chalcopyrite copper aluminum disulfide in I-42d, temperature: 300
functional: Boltzmann equation in the hybrid HSE06
κl,avg (HSE06, T = 300 K): 6.06 W/mK
lattice contribution to the thermal conductivity at 300 K, minimized over direction (Boltzmann equation, HSE06 hybrid functional): 6.03 W/mK
max/min LTC anisotropy at 300 K (DFT-HSE06 + BTE): 1.02
mean ratio of phonon linewidth to phonon frequency at 300 K from the Boltzmann equation with HSE06 force constants: 2.58 %
κC/(κP + κC) at 300 K (phonon BTE, HSE06): 2.22 %

F5O2Zn2 in Cmmm
functional: r2SCAN
shear modulus G: 27.1 GPa
E-modulus: 73.5 GPa
Poisson ratio (ν): 0.36
mass density: 4.16 g/cm³
bulk modulus: 86.0 GPa
universal anisotropy index A^U: 0.47